Computed values

ScHf5Fe4 in P4/mmm
functional: DFT-r2SCAN
magnetization M: 0.33 μB per atom